Simulation summary

CaFeC in P4/nmm; r2SCAN; unit cell volume (6 atoms): 96.32 Å³
AcLaTl2Te3Se in Pm; PBEsol; unit cell volume (Z = 1): 288.4 Å³
Y3Ru2In in P4/mmm; r2SCAN; unit cell volume: 131.6 Å³; number of atoms in the cell: 6
Sr3La4O9 in P-3m1; r2SCAN; volume of the unit cell: 271.2 Å³; number of atoms in the cell: 16; volume per atom: 16.95 Å³
Mg2BVO6 in R3; PET-OMat-S (machine-learned potential); conventional cell volume (hexagonal axes, Z = 3): 296.0 Å³
germanium(IV) selenide in Ibam; r2SCAN+rVV10; volume of the conventional unit cell (Z = 4): 348.5 Å³
WPd7 in Fm-3m; PBEsol; cell volume V: 467.2 Å³; number of atoms in the cell: 32
PtNi in Pmmn; CHGNet 0.3.0 (machine-learned potential); cell volume V: 53.46 Å³; number of atoms in the cell: 4; volume per atom: 13.36 Å³
Hg2Al2SeTe3 in C2; SG4 (remark: doubtful: it relaxed to a cell whose proportions differ from the given one's by over 8%); volume of the conventional unit cell: 439.4 Å³; number of atoms in the cell: 16
C3H in P63/mcm; r2SCAN; unit cell volume: 278.4 Å³; number of atoms in the cell: 48; volume per atom: 5.800 Å³
Y2Sc2GeBiTe2 in P2/m; BEEF-vdW; unit cell volume: 222.5 Å³; number of atoms in the cell: 8; volume per atom: 27.81 Å³
Gd4Cu5Zn3 in Pm; PBE; cell volume V: 229.4 Å³; number of formula units Z: 1
CTe2 in Pbcn; r2SCAN+D3(BJ); volume of the unit cell: 419.2 Å³; number of formula units Z: 4
Ac2Ni2Br in R-3m; r2SCAN+rVV10; unit-cell volume (hexagonal axes): 396.1 Å³; number of atoms in the cell: 15
Ca2CuO2Br2 in I4/mmm; r2SCAN; cell volume V: 265.9 Å³; number of atoms in the cell: 14
TiNbCo5Ni in Pmm2; r2SCAN (remark: doubtful); unit-cell volume: 93.57 Å³; number of atoms in the cell: 8
SrEuBr2F2 in P4mm; r2SCAN+rVV10; unit cell volume: 127.4 Å³; number of formula units Z: 1
Li5CoN3 in Pmmn; r2SCAN; conventional cell volume: 160.6 Å³; number of formula units Z: 2; volume per atom: 8.920 Å³
BaZrTeO6 in P312; r2SCAN+rVV10; unit cell volume (9 atoms): 144.0 Å³; volume per atom: 16.00 Å³
B2NSb in Amm2; rVV10; volume of the conventional unit cell (24 atoms): 421.5 Å³
Rb2Au2ICl5 in P1; r2SCAN; unit cell volume (10 atoms): 315.0 Å³
Na2Mg(CO3)2 in R-3; r2SCANh; volume of the conventional unit cell (hexagonal axes, 33 atoms): 339.6 Å³
SnSi2O6 in C2; rigid-ion Morse (force field) (remark: doubtful: it relaxed to a cell whose proportions differ from the given one's by over 8%); volume of the unit cell (18 atoms): 266.9 Å³
CaGeSi in R3m; PBE+D3; unit cell volume (hexagonal axes): 206.0 Å³; number of atoms in the cell: 9
silicon(IV) sulfide in R3; HSE06+D3; unit-cell volume (hexagonal axes, 27 atoms): 624.5 Å³
beryllium aluminium oxide in P-3m1; HSE06; unit cell volume: 114.1 Å³; number of atoms in the cell: 14; volume per atom: 8.150 Å³
NaTiFeBiO6 in R3; PBEsol (remark: doubtful); volume of the unit cell (hexagonal axes): 323.4 Å³; number of atoms in the cell: 30
CaSnF4 in P4/nmm; r2SCAN+rVV10; unit cell volume: 172.3 Å³; number of formula units Z: 2
Ba6Ge2F in P21/c; r2SCAN; conventional cell volume: 708.1 Å³; number of formula units Z: 2
discandium carbide in R-3m; PET-OMat-S (machine-learned potential); unit cell volume (hexagonal axes): 160.2 Å³; number of formula units Z: 3
KLaHf2O6 in P4/mmm; PBE; conventional cell volume (Z = 1): 141.5 Å³
BaAg2SnS4 in I222; LDA; conventional cell volume: 372.6 Å³; number of atoms in the cell: 16; volume per atom: 23.29 Å³